Calculated properties

Formula  Symmetry  Case  Method  Remark  Result  experimental value
PbLiRb2Cl5  Cmc2_1, orthorhombic  -  r2SCAN+rVV10  -  band centre from the valence band top (filled shells, Cl 3p) -1.36 eV  -
CoTlCsCl6  C2, monoclinic  -  r2SCAN+U+rVV10  -  energy above hull 40 meV/atom; density 3.53 g/cm³; formation energy with spin-orbit coupling -1.246 eV/atom  -
ScSr3P3  Pnma, orthorhombic  -  r2SCAN+rVV10  -  mean Bader basin volume (Sr) 20.3 Å³; mean Bader basin volume (Sc) 12.4 Å³; mean Bader basin volume (P) 40.1 Å³  -
tantala (Ta2O5)  C2/m, monoclinic  uniaxial strain ∥ [001]: +1.6%  G0W0+BSE  -  binding energy of the lowest direct exciton 0.765 eV; energy of the lowest bright exciton 4.982 eV; refractive index at 589 nm with excitons 1.945  unstrained Ta2O5 (phase not stated): refractive index 2.28 (at 400 nm)
Pnma Sb2Se3(100) on Pnma La2TiO5(100)  -  -  r2SCAN+rVV10 with HSE06 band edges  -  valence offset (film less substrate) 1.93 eV; conduction offset (film less substrate) -1.83 eV  -
Co2Ca2BSi  Immm, orthorhombic  (100)-plane biaxial strain: -1%  DFT (r2SCAN)  -  longest distance from B to its first shell of neighbours 1.801 Å; strain normal to the (100) plane 0.833 %  -
BeCu2SiS4  I-42m, tetragonal  V_{Be} defect  hybrid DFT (HSE06)  further charges may be stable  transition level above valence band (-1/-2) 0.69 eV; transition level below conduction band (-1/-2) 2.03 eV  -
Ag3PdSr3  C2/m, monoclinic  -  DFT (r2SCAN)  -  energy of formation -0.36 eV/atom  -